Calculated properties

| Formula | Space group | Method | Remark | Result |
|---|---|---|---|---|
| SnZnSe2 | P-6m2 | LDA | - | volume of the unit cell 229.6 Å³; number of atoms in the cell 8 |
| Mg2GeSiN4 | Pc | PBEsol | - | volume of the unit cell 179.2 Å³; number of atoms in the cell 16; volume per atom 11.20 Å³ |
| MnFe4 | R-3m | r2SCAN | doubtful | volume of the unit cell (hexagonal axes) 185.7 Å³; number of formula units Z 3 |
| Ta2MnFeRu4 | I4/mmm | PET-OMat-S (machine-learned potential) | - | volume of the unit cell 235.7 Å³; number of atoms in the cell 16; volume per atom 14.73 Å³ |